Task: estimate the DFT-PBE result for ErPd2Si (space group Pnma).
Answer: unit-cell volume 280.0 Å³, number of formula units Z 4 and volume per atom 17.50 Å³